DFT results

InHBrI [R3m, no. 160] by HSE06+D3(BJ) (remark: doubtful: it relaxed to a cell whose proportions differ from the given one's by over 8%) => calculated minimum direct band gap 1.952 eV, elastic stiffness coefficient c<sub>11</sub> -46.86 GPa, elastic stiffness coefficient c<sub>12</sub> 169.5 GPa, elastic stiffness coefficient c<sub>13</sub> 10.17 GPa, elastic stiffness coefficient c<sub>33</sub> 41.89 GPa, elastic stiffness coefficient c<sub>44</sub> 6.91 GPa
Ca<sub>4</sub>Zr<sub>3</sub>O<sub>10</sub> [I4/mmm, no. 139], on the lattice of Sr4Zr3O10 by RS-DDH => calculated minimum direct band gap 5.967 eV, median optical transition energy 10.10 eV
VPtGa [F-43m, no. 216] by HSE06 => calculated minimum direct band gap 1.255 eV
YBiO<sub>2</sub>I<sub>2</sub> [P4mm, no. 99], +3% biaxial strain in the (001) plane by LDA => calculated minimum direct band gap 1.861 eV
Sc2PbZrO6 [R3] by QSGW => calculated minimum direct band gap 5.327 eV, median optical transition energy 9.228 eV
YHBr<sub>2</sub> [P6<sub>3</sub>/mmc, no. 194] by HSE06+D3 => calculated minimum direct band gap 4.782 eV
Cu<sub>2</sub>ZnSnS<sub>4</sub> [I-4, no. 82], -4.5% uniaxial strain along [001], other dimensions held by vdW-DF-cx => calculated minimum direct band gap 0.251 eV
Rb2CaCd2Te4 [C2/m] by DD-PBE0 => calculated minimum direct band gap 2.426 eV